Computed values

AM05 gives tetragonal Ni3Pt2Fe3Mn2 [P4/mmm, #123] (remark: doubtful) a magnetic moment of 0.46 μB/atom.

r2SCAN meta-GGA predicts that orthorhombic Pd2Sc2Si3 [Cmcm, #63] has a PDOS(EF) of scandium 3d orbitals per eV per atom of Sc of 0.72, a PDOS(EF) of palladium 4d orbitals per eV per atom of Pd of 0.32 and a PDOS(EF) of silicon 3p orbitals per eV per atom of Si of 0.32.

r2SCAN+rVV10 gives orthorhombic PdRbCsI4 [Pmmm, #47] a Vzz(Cs) of 2.54 ×10²¹ V/m², a Cs-site field-gradient asymmetry parameter of 0.21, a Cs quadrupolar coupling magnitude of 0.210 MHz, a highest-frequency Cs NQR line of 0.045 MHz, a Vzz(Rb) of -1.30 ×10²¹ V/m² and a Rb-site field-gradient asymmetry parameter of 0.80.

r2SCAN meta-GGA predicts that tetragonal GaCaN [P4/nmm, #129] has a Tc with μ* = 0.10 of 0.00 K and a Tc with μ* = 0.16 of 0.00 K.